DFT results

With PBEsol, we obtain for Co<sub>5</sub>Cr [Cmmm, orthorhombic] (remark: doubtful) a conventional cell volume of 123.3 Å³ and a number of atoms in the cell of 12.